First-principles data

According to r2SCAN, KInW2O8 (P-3m1) has an electron Fröhlich coupling constant of 6.60, a Fröhlich polaron coupling constant for holes of 6.86 and a ⟨ħω_LO⟩ of 43 meV.
At the r2SCAN level, BiScO4 (P2/c) shows an electron Fröhlich coupling constant of 1.21, a conduction-band polaron binding energy of 85 meV, an electron effective mass including polaronic renormalisation of 0.53 mₑ and a ⟨ħω_LO⟩ of 69 meV.
According to r2SCAN, α-cristobalite GaPO4 has an electron Fröhlich coupling constant of 2.06, a conduction-band polaron binding energy of 154 meV, an electron effective mass including polaronic renormalisation of 0.79 mₑ and a ⟨ħω_LO⟩ of 73 meV.
At the r2SCAN+rVV10 and r2SCAN level, Cs2PbCl6 (Fm-3m) shows an electron Fröhlich coupling constant of 2.55, a conduction-band polaron binding energy of 49 meV, an electron effective mass including polaronic renormalisation of 0.77 mₑ, a Fröhlich polaron coupling constant for holes of 5.67 and a ⟨ħω_LO⟩ of 19 meV.
At the r2SCAN level, CuAlSeS (I212121) shows an electron Fröhlich coupling constant of 0.297, a conduction-band polaron binding energy of 14 meV, an electron effective mass including polaronic renormalisation of 0.24 mₑ, a Fröhlich polaron coupling constant for holes of 0.635, a hole polaron binding energy of 30 meV and a ⟨ħω_LO⟩ of 47 meV.
At the r2SCAN level, Li4Ca(BO3)2 (Pnnm) shows an electron Fröhlich coupling constant of 3.40, a conduction-band polaron binding energy of 225 meV, an electron effective mass including polaronic renormalisation of 1.3 mₑ and a ⟨ħω_LO⟩ of 63 meV.
According to r2SCAN, Cu3PO4 (P-3m1) has an electron Fröhlich coupling constant of 3.18, a conduction-band polaron binding energy of 108 meV, an electron effective mass including polaronic renormalisation of 1.9 mₑ, a Fröhlich polaron coupling constant for holes of 5.89 and a ⟨ħω_LO⟩ of 33 meV.
According to r2SCAN, BaSi7P10 (P1) has an electron Fröhlich coupling constant of 0.455, a conduction-band polaron binding energy of 11 meV, an electron effective mass including polaronic renormalisation of 0.40 mₑ and a ⟨ħω_LO⟩ of 24 meV.
At the r2SCAN level, SrB4S7 (Pmn2_1) shows an electron Fröhlich coupling constant of 1.86, a conduction-band polaron binding energy of 47 meV and a ⟨ħω_LO⟩ of 25 meV.
At the r2SCAN+rVV10 and r2SCAN level, ZnInAlTeSe3 (P1) shows an electron Fröhlich coupling constant of 0.424, a conduction-band polaron binding energy of 12 meV, an electron effective mass including polaronic renormalisation of 0.19 mₑ, a Fröhlich polaron coupling constant for holes of 0.754, a hole polaron binding energy of 21 meV and a ⟨ħω_LO⟩ of 28 meV.
At the r2SCAN level, SrLaGaO4 (I4mm) shows an electron Fröhlich coupling constant of 2.56, a conduction-band polaron binding energy of 161 meV, an electron effective mass including polaronic renormalisation of 1.2 mₑ, a Fröhlich polaron coupling constant for holes of 4.91, a hole polaron binding energy of 317 meV and a polaron-renormalised hole mass of 10 mₑ.
According to r2SCAN, LaMg2ZnP3 (P63/mmc) has an electron Fröhlich coupling constant of 0.962, a conduction-band polaron binding energy of 30 meV, an electron effective mass including polaronic renormalisation of 0.62 mₑ and a ⟨ħω_LO⟩ of 31 meV.
According to r2SCAN, stannite Cu2ZnGeS4 (I-42m) has an electron Fröhlich coupling constant of 0.228, a conduction-band polaron binding energy of 8.4 meV, an electron effective mass including polaronic renormalisation of 0.19 mₑ, a Fröhlich polaron coupling constant for holes of 0.448, a hole polaron binding energy of 17 meV and a polaron-renormalised hole mass of 0.75 mₑ.
At the r2SCAN level, Ti3Ni4Bi2Sb2 (I-42m) shows an electron Fröhlich coupling constant of 0.224, a conduction-band polaron binding energy of 7.5 meV, an electron effective mass including polaronic renormalisation of 1.3 mₑ, a Fröhlich polaron coupling constant for holes of 0.183, a hole polaron binding energy of 6.2 meV and a polaron-renormalised hole mass of 0.82 mₑ.
At the r2SCAN+rVV10 and r2SCAN level, BiIn2Se4 (P4/nnc) shows an electron Fröhlich coupling constant of 1.03, a conduction-band polaron binding energy of 21 meV, an electron effective mass including polaronic renormalisation of 0.38 mₑ, a Fröhlich polaron coupling constant for holes of 2.15 and a hole polaron binding energy of 44 meV.
At the r2SCAN level, LBO (LiB3O5) (Pna21) shows an electron Fröhlich coupling constant of 2.34, a conduction-band polaron binding energy of 240 meV, an electron effective mass including polaronic renormalisation of 1.3 mₑ, a Fröhlich polaron coupling constant for holes of 5.96 and a ⟨ħω_LO⟩ of 100 meV.
According to r2SCAN+rVV10 and r2SCAN, AgInTeS (I212121) has an electron Fröhlich coupling constant of 0.234, a conduction-band polaron binding energy of 6.3 meV, an electron effective mass including polaronic renormalisation of 0.10 mₑ, a Fröhlich polaron coupling constant for holes of 0.592, a hole polaron binding energy of 16 meV and a polaron-renormalised hole mass of 0.91 mₑ.
At the r2SCAN+rVV10 and r2SCAN level, Bi2SeS2 (R-3m) shows an electron Fröhlich coupling constant of 0.728, a conduction-band polaron binding energy of 17 meV, an electron effective mass including polaronic renormalisation of 0.25 mₑ, a Fröhlich polaron coupling constant for holes of 1.24, a hole polaron binding energy of 30 meV and a polaron-renormalised hole mass of 0.95 mₑ.
According to r2SCAN+rVV10 and r2SCAN, Ca3SbP (Pnma) has an electron Fröhlich coupling constant of 1.77, a conduction-band polaron binding energy of 41 meV, an electron effective mass including polaronic renormalisation of 1.1 mₑ, a Fröhlich polaron coupling constant for holes of 1.43, a hole polaron binding energy of 34 meV and a polaron-renormalised hole mass of 0.70 mₑ.
At the r2SCAN level, Cd2ZnS3 (Imm2) shows an electron Fröhlich coupling constant of 0.554, a conduction-band polaron binding energy of 21 meV, an electron effective mass including polaronic renormalisation of 0.18 mₑ, a Fröhlich polaron coupling constant for holes of 1.14, a hole polaron binding energy of 44 meV and a ⟨ħω_LO⟩ of 38 meV.
According to r2SCAN, In7RhGeO8 (F-43m) has an electron Fröhlich coupling constant of 0.622, a conduction-band polaron binding energy of 32 meV, an electron effective mass including polaronic renormalisation of 0.20 mₑ, a Fröhlich polaron coupling constant for holes of 3.69, a hole polaron binding energy of 198 meV and a polaron-renormalised hole mass of 19 mₑ.
According to r2SCAN+rVV10 and r2SCAN, BaMg2Bi2 (P-3m1) has an electron Fröhlich coupling constant of 0.614, a conduction-band polaron binding energy of 12 meV, an electron effective mass including polaronic renormalisation of 0.37 mₑ, a Fröhlich polaron coupling constant for holes of 0.511, a hole polaron binding energy of 9.7 meV and a polaron-renormalised hole mass of 0.36 mₑ.
According to r2SCAN+rVV10 and r2SCAN, Y2Ag2Te3S (Cm) has an electron Fröhlich coupling constant of 1.19, a conduction-band polaron binding energy of 28 meV, an electron effective mass including polaronic renormalisation of 0.86 mₑ, a Fröhlich polaron coupling constant for holes of 0.801, a hole polaron binding energy of 19 meV and a polaron-renormalised hole mass of 0.44 mₑ.
At the r2SCAN level, Sb3O4Cl (P2/c) shows an electron Fröhlich coupling constant of 3.69, a conduction-band polaron binding energy of 138 meV, an electron effective mass including polaronic renormalisation of 2.1 mₑ and a ⟨ħω_LO⟩ of 36 meV.